Simulation summary

| Formula | Symmetry | Functional | Remark | Result |
|---|---|---|---|---|
| SrFe4O7 | P63/m | r²SCAN+U | - | density 4.53 g/cm³; energy above competing phases 11 meV/atom |
| amorphous Ge–Sb–Te–S (24 at.% Ge, 8 at.% Sb, 18 at.% Te and 50 at.% S) | - | r²SCAN+rVV10 | a learned potential made the glass | density 3.75 g/cm³ |